r2SCAN+rVV10 gives hexagonal TaSTe (space group P6̄m2, No. 187) a unit cell volume of 138.6 Å³ and a number of atoms in the cell of 6.
GGA-PBEsol gives helvine (Be₃Mn₄Si₃O₁₂S) a cell volume of 554.8 Å³ and a number of formula units Z of 2.